Calculated properties

crystal  space group  functional  remark  result
Fe₂AlB₂ MAB phase  -  DFT-PBE  -  cell volume (10 atoms) 92.36 Å³
Hf₂AlC MAX phase  P6₃/mmc, #194  DFT-PBEsol  -  cell volume 130.2 Å³; number of formula units Z 2
iridium monoboride (IrB)  Pnma, #62  optB88-vdW  doubtful  cell volume (Z = 4) 93.35 Å³
ScTaOs₂  Fm3̄m, #225  DFT-PBEsol  -  cell volume (Z = 4) 252.2 Å³
Al5P4Sb  I-4  DFT-r2SCAN  -  cell volume 440.2 Å³; number of formula units Z 2
Ti₃Ge  Pm3̄m, #221  HISS  -  cell volume 63.39 Å³; number of formula units Z 1
MgScTa  Fmm2, #42  DFT-PBEsol  -  cell volume 244.0 Å³; number of formula units Z 4
Sc₂CrF₈  C2/m, #12  DFT-HSE06  -  cell volume 284.3 Å³; number of atoms in the cell 22
TiZrW₂N₄  Amm2, #38  SG4  -  cell volume 165.0 Å³; number of formula units Z 2
chromium(III) fluoride (CrF₃)  Pnma, #62  r2SCAN+U  -  cell volume (16 atoms) 191.2 Å³
In₃GaSb₄  Cm, #8  PET-OMat-S (machine-learned potential)  -  cell volume 558.1 Å³; number of formula units Z 2
ordered Al₀.₅Ga₀.₅Pd  Cmcm, #63  DFT-r2SCAN  -  cell volume (16 atoms) 229.3 Å³; volume per atom 14.33 Å³
HfWTi₂O₈  Cm, #8  DFT-r2SCAN  -  cell volume 307.0 Å³; number of formula units Z 2
Mn₃Ni₄Sn  I4/mmm, #139  DFT-r2SCAN  -  cell volume (Z = 2) 209.8 Å³
Sr₂CaNbN₃  Cmcm, #63  DFT-r2SCAN  -  cell volume 535.9 Å³; number of atoms in the cell 28
NiSi2  I4/mcm  PET-OMat-S (machine-learned potential)  -  cell volume (Z = 4) 150.4 Å³
Mg5STe4  Imm2  DFT-PBEsol  -  cell volume 616.9 Å³; number of atoms in the cell 20
B4AsP3  Cm  MS-B86bl  -  cell volume 196.2 Å³; number of formula units Z 2
NaLiSn3O7  P-1  r2SCAN+rVV10  -  cell volume (24 atoms) 314.2 Å³
hexagonal close-packed thulium  -  vdW-DF2  -  cell volume 63.02 Å³; number of atoms in the cell 2
Sm₄LuAg₈In₃  Pm3̄m, #221  DFT-r2SCAN  -  cell volume (Z = 1) 356.8 Å³; volume per atom 22.30 Å³
Li₂PdH₄  I4/mmm, #139  DFT-HSE06  -  cell volume (14 atoms) 130.9 Å³; volume per atom 9.348 Å³
BaCaHf₂O₆  P4/mmm, #123  DFT-r2SCAN  -  cell volume 140.9 Å³; number of formula units Z 1
ordered Mg₀.₈Zn₀.₂Cu  P4/mmm, #123  DFT-PBEsol  -  cell volume 144.5 Å³; number of atoms in the cell 10